{"formula": "KLiZnO2", "sg": "C2/m", "xc": "DFT (r2SCAN)", "unit cell volume (20 atoms) [Å³]": 255.0}
{"formula": "B4AsP3", "sg": "P-43m", "xc": "DFT (r2SCAN)", "unit cell volume [Å³]": 97.00, "number of formula units Z": 1, "volume per atom [Å³]": 12.13}
{"formula": "Ta4Co6AgCu", "sg": "Cm", "xc": "DFT (PBEsol)", "unit-cell volume [Å³]": 310.6, "number of formula units Z": 2, "volume per atom [Å³]": 12.94}
{"formula": "ZnGa2GeAs4", "sg": "I-4", "xc": "r2SCAN+rVV10", "conventional cell volume [Å³]": 358.1, "number of atoms in the cell": 16}